[HSE06 + SOC] TiIn3Y3S8 in R-3m, electron transport: Seebeck coefficient at 600 K (doping 1e+18 per cm³) = 25 μV/K, Seebeck coefficient at 600 K (doping 1e+19 per cm³) = -305 μV/K, Seebeck coefficient at 600 K (doping 1e+20 per cm³) = -173 μV/K, Seebeck coefficient at 600 K (doping 1e+21 per cm³) = -80 μV/K
[r²SCAN + SOC] GaRh2Ta2Sb in I-42d, holes in the valence band (remark: The undoped crystal's own electrons and holes change the coefficient by 10 μV/K or more up to 10¹⁹ per cm³ at 900 K, and the second set's often at heavier doping and lower temperature too. Those values, of which some even have their sign reversed, hang on the gap, and on giving electrons and holes the same relaxation time. HSE06 gives these bands a gap of 1.27 eV): Seebeck coefficient at 600 K (doping 1e+18 per cm³) = 672 μV/K, Seebeck coefficient at 600 K (doping 1e+19 per cm³) = 477 μV/K, Seebeck coefficient at 600 K (doping 1e+20 per cm³) = 292 μV/K, Seebeck coefficient at 600 K (doping 1e+21 per cm³) = 164 μV/K
[r²SCAN + SOC] LiH2AsO4 in Pna21, electron transport: Seebeck coefficient at 600 K (doping 1e+18 per cm³) = -515 μV/K, Seebeck coefficient at 600 K (doping 1e+19 per cm³) = -318 μV/K, Seebeck coefficient at 600 K (doping 1e+20 per cm³) = -140 μV/K
[r²SCAN + SOC] TiSrBaO4 in I4mm, holes in the valence band: Seebeck coefficient at 600 K (doping 1e+18 per cm³) = 809 μV/K, Seebeck coefficient at 600 K (doping 1e+19 per cm³) = 610 μV/K, Seebeck coefficient at 600 K (doping 1e+20 per cm³) = 412 μV/K, Seebeck coefficient at 600 K (doping 1e+21 per cm³) = 220 μV/K
[r²SCAN + SOC] AlScSr2O5 in Ima2, electron transport: Seebeck coefficient at 600 K (doping 1e+18 per cm³) = -508 μV/K, Seebeck coefficient at 600 K (doping 1e+19 per cm³) = -312 μV/K, Seebeck coefficient at 600 K (doping 1e+20 per cm³) = -136 μV/K
[r²SCAN + SOC] kesterite Ag2ZnGeS4 in I-4, holes: Seebeck coefficient at 600 K (doping 1e+18 per cm³) = 743 μV/K, Seebeck coefficient at 600 K (doping 1e+19 per cm³) = 545 μV/K, Seebeck coefficient at 600 K (doping 1e+20 per cm³) = 350 μV/K, Seebeck coefficient at 600 K (doping 1e+21 per cm³) = 169 μV/K
[HSE06 + SOC] SrBaOTe in P4/nmm, electron transport: Seebeck coefficient at 600 K (doping 1e+18 per cm³) = -477 μV/K, Seebeck coefficient at 600 K (doping 1e+19 per cm³) = -282 μV/K, Seebeck coefficient at 600 K (doping 1e+20 per cm³) = -112 μV/K
[r²SCAN + SOC] ScBi3S6 in P21/m, holes in the valence band (remark: The undoped crystal's own electrons and holes change the coefficient by 10 μV/K or more up to 10¹⁹ per cm³ at 900 K, and the second set's often at heavier doping and lower temperature too. Those values hang on the gap, and on giving electrons and holes the same relaxation time. r2SCAN usually makes a gap too narrow. HSE06 gives these bands a gap of 1.07 eV): Seebeck coefficient at 600 K (doping 1e+18 per cm³) = 597 μV/K, Seebeck coefficient at 600 K (doping 1e+19 per cm³) = 407 μV/K, Seebeck coefficient at 600 K (doping 1e+20 per cm³) = 216 μV/K, Seebeck coefficient at 600 K (doping 1e+21 per cm³) = 80 μV/K
[r²SCAN + SOC] In2ZnAg2S5 in Cm, electron transport (remark: The undoped crystal's own electrons and holes change the coefficient by 10 μV/K or more up to 10¹⁸ per cm³ at 900 K, and the second set's often at heavier doping and lower temperature too. Those values hang on the gap, and on giving electrons and holes the same relaxation time. r2SCAN usually makes a gap too narrow. HSE06 gives these bands a gap of 1.25 eV): Seebeck coefficient at 600 K (doping 1e+18 per cm³) = -344 μV/K, Seebeck coefficient at 600 K (doping 1e+19 per cm³) = -165 μV/K, Seebeck coefficient at 600 K (doping 1e+20 per cm³) = -55 μV/K
[HSE06 + SOC] ZrCuAgTe3 in C2/m, electron transport: Seebeck coefficient at 600 K (doping 1e+18 per cm³) = -426 μV/K, Seebeck coefficient at 600 K (doping 1e+19 per cm³) = -428 μV/K, Seebeck coefficient at 600 K (doping 1e+20 per cm³) = -231 μV/K, Seebeck coefficient at 600 K (doping 1e+21 per cm³) = -56 μV/K
[r²SCAN + SOC] CdLaCsTe3 in Cmcm, holes in the valence band: Seebeck coefficient at 600 K (doping 1e+18 per cm³) = 605 μV/K, Seebeck coefficient at 600 K (doping 1e+19 per cm³) = 409 μV/K, Seebeck coefficient at 600 K (doping 1e+20 per cm³) = 224 μV/K, Seebeck coefficient at 600 K (doping 1e+21 per cm³) = 79 μV/K
[HSE06 + SOC] Bi2Ca2O2Se3 in C2/m, holes in the valence band: Seebeck coefficient at 600 K (doping 1e+18 per cm³) = 490 μV/K, Seebeck coefficient at 600 K (doping 1e+19 per cm³) = 297 μV/K, Seebeck coefficient at 600 K (doping 1e+20 per cm³) = 148 μV/K, Seebeck coefficient at 600 K (doping 1e+21 per cm³) = 53 μV/K
[r²SCAN + SOC] GaS in P-6m2, electron transport: Seebeck coefficient at 600 K (doping 1e+18 per cm³) = -674 μV/K, Seebeck coefficient at 600 K (doping 1e+19 per cm³) = -476 μV/K, Seebeck coefficient at 600 K (doping 1e+20 per cm³) = -279 μV/K, Seebeck coefficient at 600 K (doping 1e+21 per cm³) = -97 μV/K
[r²SCAN + SOC] elpasolite-type N2H8NaGaF6, electron transport: Seebeck coefficient at 600 K (doping 1e+18 per cm³) = -506 μV/K, Seebeck coefficient at 600 K (doping 1e+19 per cm³) = -310 μV/K, Seebeck coefficient at 600 K (doping 1e+20 per cm³) = -133 μV/K
[HSE06 + SOC] Al5Mo in P6322, electron transport: Seebeck coefficient at 600 K (doping 1e+21 per cm³) = 4 μV/K
[HSE06 + SOC] Ca2Bi in I4/mmm, electrons: Seebeck coefficient at 600 K (doping 1e+18 per cm³) = -259 μV/K, Seebeck coefficient at 600 K (doping 1e+19 per cm³) = -354 μV/K, Seebeck coefficient at 600 K (doping 1e+20 per cm³) = -190 μV/K, Seebeck coefficient at 600 K (doping 1e+21 per cm³) = -58 μV/K
[HSE06 + SOC] baryte (BaSO4), holes in the valence band (remark: The holes are so heavy that they may hop rather than move in bands, which the calculation assumes): Seebeck coefficient at 600 K (doping 1e+18 per cm³) = 862 μV/K, Seebeck coefficient at 600 K (doping 1e+19 per cm³) = 664 μV/K, Seebeck coefficient at 600 K (doping 1e+20 per cm³) = 466 μV/K, Seebeck coefficient at 600 K (doping 1e+21 per cm³) = 271 μV/K
[HSE06 + SOC] AlPO4 in P6222, electron transport: Seebeck coefficient at 600 K (doping 1e+18 per cm³) = -502 μV/K, Seebeck coefficient at 600 K (doping 1e+19 per cm³) = -306 μV/K, Seebeck coefficient at 600 K (doping 1e+20 per cm³) = -133 μV/K
[HSE06 + SOC] LiSi in I41/a, holes in the valence band: Seebeck coefficient at 600 K (doping 1e+18 per cm³) = -10 μV/K, Seebeck coefficient at 600 K (doping 1e+19 per cm³) = 233 μV/K, Seebeck coefficient at 600 K (doping 1e+20 per cm³) = 193 μV/K, Seebeck coefficient at 600 K (doping 1e+21 per cm³) = 74 μV/K
[HSE06 + SOC] Sn3As2S6 in P-3, electron transport: Seebeck coefficient at 600 K (doping 1e+18 per cm³) = -714 μV/K, Seebeck coefficient at 600 K (doping 1e+19 per cm³) = -522 μV/K, Seebeck coefficient at 600 K (doping 1e+20 per cm³) = -326 μV/K, Seebeck coefficient at 600 K (doping 1e+21 per cm³) = -143 μV/K
[HSE06 + SOC] Ba3GeS5 in Pnma, electron transport: Seebeck coefficient at 600 K (doping 1e+18 per cm³) = -632 μV/K, Seebeck coefficient at 600 K (doping 1e+19 per cm³) = -434 μV/K, Seebeck coefficient at 600 K (doping 1e+20 per cm³) = -241 μV/K, Seebeck coefficient at 600 K (doping 1e+21 per cm³) = -74 μV/K
[r²SCAN + SOC] Ba3MgNb2O9 in P-3m1, holes: Seebeck coefficient at 600 K (doping 1e+18 per cm³) = 809 μV/K, Seebeck coefficient at 600 K (doping 1e+19 per cm³) = 611 μV/K, Seebeck coefficient at 600 K (doping 1e+20 per cm³) = 412 μV/K, Seebeck coefficient at 600 K (doping 1e+21 per cm³) = 215 μV/K
[r²SCAN + SOC] AgCuIn2Se4 in I-42m, holes (remark: The undoped crystal's own electrons and holes change the coefficient by 10 μV/K or more up to 10¹⁹ per cm³ at 300 K, up to 10²⁰ at 600 K and up to 10²⁰ at 900 K, and the second set's often at heavier doping and lower temperature too. Those values, of which some even have their sign reversed, hang on the gap, and on giving electrons and holes the same relaxation time. r2SCAN usually makes a gap too narrow. HSE06 gives these bands a gap of 0.59 eV): Seebeck coefficient at 600 K (doping 1e+18 per cm³) = -54 μV/K, Seebeck coefficient at 600 K (doping 1e+19 per cm³) = 38 μV/K, Seebeck coefficient at 600 K (doping 1e+20 per cm³) = 235 μV/K, Seebeck coefficient at 600 K (doping 1e+21 per cm³) = 115 μV/K
[r²SCAN + SOC] CaSrS6 in C2, holes in the valence band: Seebeck coefficient at 600 K (doping 1e+18 per cm³) = 555 μV/K, Seebeck coefficient at 600 K (doping 1e+19 per cm³) = 358 μV/K, Seebeck coefficient at 600 K (doping 1e+20 per cm³) = 174 μV/K, Seebeck coefficient at 600 K (doping 1e+21 per cm³) = 54 μV/K
[HSE06 + SOC] LaP2 in Cc, electron transport: Seebeck coefficient at 600 K (doping 1e+18 per cm³) = -516 μV/K, Seebeck coefficient at 600 K (doping 1e+19 per cm³) = -320 μV/K, Seebeck coefficient at 600 K (doping 1e+20 per cm³) = -147 μV/K, Seebeck coefficient at 600 K (doping 1e+21 per cm³) = -56 μV/K
[HSE06 + SOC] Tl2O in R-3m, holes in the valence band: Seebeck coefficient at 600 K (doping 1e+18 per cm³) = 666 μV/K, Seebeck coefficient at 600 K (doping 1e+19 per cm³) = 470 μV/K, Seebeck coefficient at 600 K (doping 1e+20 per cm³) = 275 μV/K, Seebeck coefficient at 600 K (doping 1e+21 per cm³) = 112 μV/K
[HSE06 + SOC] InGeS3 in C2/m, holes in the valence band: Seebeck coefficient at 600 K (doping 1e+18 per cm³) = 680 μV/K, Seebeck coefficient at 600 K (doping 1e+19 per cm³) = 482 μV/K, Seebeck coefficient at 600 K (doping 1e+20 per cm³) = 284 μV/K, Seebeck coefficient at 600 K (doping 1e+21 per cm³) = 90 μV/K
[r²SCAN + SOC] Bi6GeTe10 in R-3m, electron transport (remark: The undoped crystal's own electrons and holes change the coefficient by 10 μV/K or more up to 10¹⁹ per cm³ at 300 K, up to 10¹⁹ at 600 K and up to 10²⁰ at 900 K, and the second set's often at heavier doping and lower temperature too. Those values hang on the gap, and on giving electrons and holes the same relaxation time. r2SCAN usually makes a gap too narrow. HSE06 gives these bands a gap of 0.02 eV): Seebeck coefficient at 600 K (doping 1e+18 per cm³) = -4 μV/K, Seebeck coefficient at 600 K (doping 1e+19 per cm³) = -56 μV/K, Seebeck coefficient at 600 K (doping 1e+20 per cm³) = -101 μV/K
[r²SCAN + SOC] Ta2O5 in C2/m, electron transport: Seebeck coefficient at 600 K (doping 1e+18 per cm³) = -585 μV/K, Seebeck coefficient at 600 K (doping 1e+19 per cm³) = -389 μV/K, Seebeck coefficient at 600 K (doping 1e+20 per cm³) = -214 μV/K, Seebeck coefficient at 600 K (doping 1e+21 per cm³) = -97 μV/K
[HSE06 + SOC] HgAg2SiSe2S2 in Fmm2, holes in the valence band: Seebeck coefficient at 600 K (doping 1e+18 per cm³) = 631 μV/K, Seebeck coefficient at 600 K (doping 1e+19 per cm³) = 433 μV/K, Seebeck coefficient at 600 K (doping 1e+20 per cm³) = 242 μV/K, Seebeck coefficient at 600 K (doping 1e+21 per cm³) = 93 μV/K
[HSE06 + SOC] HgCdTe2 in Cm, holes: Seebeck coefficient at 600 K (doping 1e+18 per cm³) = 492 μV/K, Seebeck coefficient at 600 K (doping 1e+19 per cm³) = 341 μV/K, Seebeck coefficient at 600 K (doping 1e+20 per cm³) = 161 μV/K, Seebeck coefficient at 600 K (doping 1e+21 per cm³) = 52 μV/K
[HSE06 + SOC] chalcopyrite InAgS2, holes in the valence band: Seebeck coefficient at 600 K (doping 1e+18 per cm³) = 649 μV/K, Seebeck coefficient at 600 K (doping 1e+19 per cm³) = 452 μV/K, Seebeck coefficient at 600 K (doping 1e+20 per cm³) = 268 μV/K, Seebeck coefficient at 600 K (doping 1e+21 per cm³) = 124 μV/K